| crystal | symmetry | method | remark | result |
|---|---|---|---|---|
| Sr2YInTe4 | C2/m | r2SCAN meta-GGA | - | unit cell volume 568.5 Å³; number of formula units Z 2 |
| ordered WGe0.5Si0.5O4 | No. 35 | PET-MAD-S 1.6 (machine-learned potential) | - | volume of the conventional unit cell 234.4 Å³; number of atoms in the cell 24 |
| BiTlNa2I4Br2 | No. 1 | r2SCAN meta-GGA | - | cell volume (10 atoms) 396.0 Å³ |
| HfIn2ZnO6 | No. 146 | rMS-RPBEl | - | unit cell volume (hexagonal axes) 375.8 Å³; number of atoms in the cell 30; volume per atom 12.53 Å³ |
| Sn2AgAu2 | No. 156 | BLYP | doubtful: it relaxed to a cell whose proportions differ from the given one's by over 8% | cell volume 128.2 Å³; number of atoms in the cell 5 |
| SnInNaO4 | No. 82 | SevenNet-l3i5+D3(BJ) (machine-learned potential) | - | unit cell volume (Z = 2) 255.3 Å³ |
| In3TlH4S4 | No. 1 | MACE-MPA-0+D3(BJ) (machine-learned potential) | doubtful: it relaxed to a cell whose proportions differ from the given one's by over 8% | cell volume V 295.6 Å³; number of atoms in the cell 12; volume per atom 24.63 Å³ |
| LaNbO3(TeO3) | P-1 | r2SCAN meta-GGA | - | unit-cell volume (Z = 4) 523.8 Å³; volume per atom 14.55 Å³ |
| RuLi | No. 221 | r2SCAN meta-GGA | - | volume of the conventional unit cell (Z = 1) 24.88 Å³ |
| Cu4Ni15Ta | No. 123 | r2SCAN meta-GGA | - | cell volume V 219.4 Å³; number of atoms in the cell 20 |
| L12 Mn3Ir | Pm-3m | SCAN | - | unit cell volume (4 atoms) 54.00 Å³ |
| NiNbAs | No. 62 | r2SCAN meta-GGA | - | volume of the conventional unit cell 169.6 Å³; number of formula units Z 4; volume per atom 14.13 Å³ |
| B2 AuCd | - | PET-MAD-S 1.6 (machine-learned potential) | - | cell volume (2 atoms) 37.67 Å³ |
| InAgAu4 | No. 10 | r2SCAN meta-GGA | - | cell volume (6 atoms) 108.4 Å³ |
| HfAg2Cl2Br4 | No. 12 | r2SCAN meta-GGA | - | volume of the unit cell (Z = 2) 520.7 Å³ |
| L1₁-ordered CuPt | - | AM05 | - | cell volume V (hexagonal axes) 79.99 Å³; number of atoms in the cell 6; volume per atom 13.33 Å³ |
| In4TeSe2S | No. 160 | PET-MAD-S 1.6+D3(BJ) (machine-learned potential) | - | cell volume (hexagonal axes) 716.9 Å³; number of formula units Z 3 |
| FeCuAsO6 | No. 15 | r2SCAN+U | - | volume of the conventional unit cell (Z = 4) 355.3 Å³; volume per atom 9.870 Å³ |
| ordered Ba0.5Ca0.5ZrO3 | No. 225 | SevenNet-0 (machine-learned potential) | - | volume of the unit cell 597.1 Å³; number of atoms in the cell 40 |
| ordered PbSe0.25S0.75 | No. 221 | rVV10+SOC | - | unit cell volume (8 atoms) 224.3 Å³; volume per atom 28.04 Å³ |
| HoIr2 | Fd-3m | AM05 | - | unit cell volume 414.2 Å³; number of atoms in the cell 24 |
| theta-CuGa2 | No. 123 | SevenNet-l3i5 (machine-learned potential) | - | cell volume (Z = 1) 50.50 Å³ |
| GaCoFe4 | No. 8 | r2SCAN meta-GGA | - | cell volume V (12 atoms) 143.0 Å³; volume per atom 11.91 Å³ |
| CuBSe2 | No. 33 | SevenNet-l3i5 (machine-learned potential) | - | unit-cell volume 278.0 Å³; number of formula units Z 4; volume per atom 17.38 Å³ |